Ta2Te3 [C2/m] by r2SCAN meta-GGA → root-mean-square Fermi velocity 2.61 10⁵ m/s, plasma frequency along a 1.63 eV, plasma frequency along b 2.06 eV, plasma frequency along c 1.68 eV, ratio of the highest to the middle plasma frequency in r2SCAN 1.2
CaCu4P2 [P42/mnm] by r2SCAN meta-GGA → root-mean-square Fermi velocity 5.52 10⁵ m/s, plasma frequency along a 2.45 eV, plasma frequency along b 2.45 eV, plasma frequency along c 3.93 eV
BaAcC4 [C2/m] by r2SCAN meta-GGA → root-mean-square Fermi velocity 7.18 10⁵ m/s, plasma frequency along a 3.95 eV, plasma frequency along b 3.63 eV, plasma frequency along c 3.42 eV
Fe5AlSi4 [P4/mmm] by r2SCAN meta-GGA → root-mean-square Fermi velocity 5.83 10⁵ m/s, plasma frequency along a 4.38 eV, plasma frequency along b 4.38 eV, plasma frequency along c 3.20 eV